[PET-OMat-S (machine-learned potential)] tin silicide (SnSi3) (P3m1, #156): cell volume V = 95.73 Å³, number of formula units Z = 1
[SevenNet-l3i5 (machine-learned potential)] TiSi2 (titanium disilicide) (Fm-3m, #225): cell volume V = 210.9 Å³, number of formula units Z = 4
[r²SCAN] PbNd3Hf3SbO14 (P3121): cell volume V = 916.7 Å³, number of atoms in the cell = 66, volume per atom = 13.89 Å³
[HSE06] chalcopyrite cadmium silicon phosphide: cell volume V = 339.2 Å³, number of atoms in the cell = 16
[r²SCAN+U] gallium vanadium oxide (GaVO3) (R-3, #148): cell volume V (hexagonal axes) = 298.2 Å³, number of atoms in the cell = 30
[r²SCAN] PtNiAg2Al6 (Amm2): cell volume V (Z = 2) = 299.3 Å³, volume per atom = 14.97 Å³
[MACE-MPA-0 (machine-learned potential)] Ag4CuAl5 intermetallic (P-6m2, #187): cell volume V = 161.9 Å³, number of formula units Z = 1, volume per atom = 16.19 Å³
[TPSS] Nb5TaC3N3 (P3m1, #156): cell volume V = 131.3 Å³, number of formula units Z = 1
[HSE06] Mg2AgAlSe4 (I-42m): cell volume V = 408.2 Å³, number of atoms in the cell = 16
[SOGGA] Cd3HgSb4AsP3 (Cm, #8): cell volume V = 541.4 Å³, number of formula units Z = 2
[r²SCAN+rVV10] orthorhombic barium fluoride (Pnma, #62): cell volume V (Z = 4) = 210.2 Å³, volume per atom = 17.52 Å³
[HSE06] LaAu4ZnIn intermetallic (I-4m2, #119): cell volume V (Z = 2) = 282.4 Å³, volume per atom = 20.17 Å³
[SevenNet-l3i5 (machine-learned potential)] CoTi2S4 (C2/m): cell volume V (Z = 2) = 220.6 Å³, volume per atom = 15.76 Å³
[PET-OMAD-S (machine-learned potential)] Y2S2Se (Immm, #71): cell volume V (10 atoms) = 266.5 Å³
[r²SCAN] barium manganese copper arsenide (BaMnCuAs2) (P4/nmm, #129): cell volume V (10 atoms) = 221.8 Å³
[r²SCAN] NaBaScGe2O7 (P-1, #2): cell volume V = 342.7 Å³, number of atoms in the cell = 24